{"formula": "Sr2CaPd2", "sg": "No. 127", "xc": "r2SCAN", "small-sphere absorption in water over the 400–700 nm range [μm²/μm³]": 28, "small-sphere absorption in water over the 700–1350 nm range [μm²/μm³]": 7.1}
{"formula": "Na2AgNbO4", "sg": "No. 121", "xc": "GAM", "V/N [A^3/atom]": 16.8}
{"formula": "CaMgRh2O5", "sg": "Pmc21", "xc": "r2SCAN", "magnetic moment [μB/atom]": 0.00}
{"formula": "Ca3Fe2O6", "sg": "No. 139", "xc": "r²SCAN+U", "theoretical energy gap [eV]": 2.44}
{"formula": "Mg2ZnP2", "sg": "No. 156", "case": "O dopant on a P site, 1c position, (x, y, z) = (2/3, 1/3, 0.13)", "xc": "r²SCAN with HSE06 band edges", "trap level E_t − E_v (-/+) [eV]": 1.53, "trap depth E_c − E_t (-/+) [eV]": 0.12}
{"formula": "V8N", "sg": "No. 136", "xc": "r2SCAN", "average imaginary part of the interband relative permittivity (800–2500 nm)": 43}
{"formula": "GeO2N", "sg": "No. 6", "xc": "r²SCAN+rVV10", "hole effective mass along [010] [m0]": 1.2, "m_h* (∥ a) [m0]": 5.4}
{"formula": "Ca2N2I", "sg": "No. 15", "xc": "r2SCAN", "EFG V_zz (Ca) [×10²¹ V/m²]": 2.27, "calcium electric field gradient (EFG) asymmetry parameter": 0.67, "Ca NQCC (absolute value) [MHz]": 2.24, "position of the highest-frequency peak in the calcium NQR spectrum [MHz]": 0.457, "EFG V_zz (N) [×10²¹ V/m²]": -7.14, "nitrogen electric field gradient (EFG) asymmetry parameter": 0.12}
{"formula": "ordered Sn0.5Ge1.5C", "sg": "No. 156", "case": "+0.8% equibiaxial strain in (0001)", "xc": "r2SCAN", "unit-cell parameter a [Å]": 3.638, "lattice constant c [Å]": 9.004, "volumetric mass density [g/cm^3]": 5.801, "average nearest-neighbor distance [Å]": 2.056, "smallest first-neighbour distance of tin [Å]": 2.227, "longest center-to-vertex distance in the Sn coordination polyhedron [Å]": 2.227}
{"formula": "IrSe2F", "sg": "C2/m", "case": "at 300 K", "xc": "r2SCAN", "wavenumber below which vibrational modes carry 50% of the heat current [cm-1]": 55, "wavenumber below which vibrational modes carry 90% of the heat current [cm-1]": 121}
{"formula": "Ba2Ti5O9", "sg": "No. 25", "xc": "r²SCAN+U", "V/N [A^3/atom]": 12.4}
{"formula": "amorphous Si77Ti23 oxide", "xc": "r²SCAN+rVV10", "remark": "a learned potential made the glass; this method failed its lab check; its conductivities tend to be low", "thermal conductivity at 300 K from Allen-Feldman theory [W/(m·K)]": 0.870, "thermal diffusivity coefficient at 300 K [mm²/s]": 0.497}